Calculated properties

[r²SCAN+rVV10] Ba6Hf5S16 (space group I4/mmm): volume of the unit cell (54 atoms) = 1366 Å³
[SevenNet-l3i5 (machine-learned potential)] KBSiS4 (space group I-4): volume of the conventional unit cell (14 atoms) = 315.7 Å³
[PET-OMAD-S (machine-learned potential)] Ta3WSe8 (space group Cmmm, #65): unit cell volume = 529.9 Å³, number of atoms in the cell = 24
[MACE-MPA-0 (machine-learned potential)] ordered Zr0.5Ti0.5Si (space group Pm, #6): cell volume V (16 atoms) = 260.3 Å³
[r²SCAN+U] Ra2MoF8 (space group C2/m, #12): unit-cell volume = 431.9 Å³, number of formula units Z = 2
[DFT-LDA] WAsI (space group P-6m2, #187): volume of the conventional unit cell = 122.4 Å³, number of formula units Z = 2, volume per atom = 20.41 Å³
[PET-MAD-S 1.6+D3(BJ) (machine-learned potential)] Ga5P4As (space group R3m, #160): cell volume (hexagonal axes) = 611.8 Å³, number of formula units Z = 3
[HSE06 hybrid DFT] B4C2SeS (space group I-4, #82): unit cell volume = 147.3 Å³, number of formula units Z = 2
[PET-OMat-S (machine-learned potential)] WMoIr2Co4 (space group Amm2, #38): cell volume V = 204.4 Å³, number of atoms in the cell = 16
[HSE06 hybrid DFT] Ag7Ga (space group Fmmm, #69): unit cell volume (32 atoms) = 559.0 Å³
[r²SCAN+rVV10] TlNd4Te3 (space group I4/mmm, #139): unit-cell volume (16 atoms) = 509.9 Å³
[vdW-DF3-opt2] Ca2TeCl2 (space group P-3m1): unit cell volume = 137.4 Å³, number of formula units Z = 1
[PET-OMAD-S (machine-learned potential)] La2LiZnSi2 (space group P-6m2, #187): unit cell volume = 128.9 Å³, number of atoms in the cell = 6
[PBE+U] CsTlCrO3 (space group Cmcm, #63): unit cell volume (Z = 4) = 495.6 Å³, volume per atom = 20.65 Å³
[r2SCAN meta-GGA] Sr2Ag2MgO2Se2 (space group I4/mmm, #139): unit cell volume = 332.5 Å³, number of atoms in the cell = 18
[DFT (PBEsol)] TaPt (space group Pmma): unit-cell volume = 63.79 Å³, number of formula units Z = 2, volume per atom = 15.95 Å³
[PET-MAD-S 1.6+D3(BJ) (machine-learned potential)] BaSe2S (space group Cc, #9) (remark: doubtful: it relaxed to a cell whose proportions differ from the given one's by over 8%): volume of the conventional unit cell (Z = 4) = 521.1 Å³
[DFT (PBE)] LiWO2 (space group R-3m): cell volume V (hexagonal axes, 12 atoms) = 109.9 Å³
[DFT (PBE)] LiI (lithium iodide) (space group Fm-3m, #225): unit cell volume = 218.2 Å³, number of formula units Z = 4
[PET-OMat-S (machine-learned potential)] Sc2Ti2BiSb (space group I4mm, #107): cell volume V = 260.6 Å³, number of formula units Z = 2
[PET-MAD-S 1.6+D3(BJ) (machine-learned potential)] Sb2STe2 (space group R3m, #160): cell volume (hexagonal axes, 15 atoms) = 442.8 Å³
[TPSS] BeGeN2 (space group I-42d, #122): volume of the unit cell = 151.8 Å³, number of atoms in the cell = 16
[DFT (PBEsol)] TaZn2 (space group I4/mmm, #139): unit cell volume (6 atoms) = 88.92 Å³, volume per atom = 14.82 Å³
[MS0] LaYO3 (lanthanum yttrium oxide) (space group P-6m2, #187): volume of the unit cell (Z = 1) = 102.7 Å³